LDA run on SmNi2Sb2 (I4/mmm) (remark: not the ground state) finished: net magnetic moment = 5.79 μB per formula unit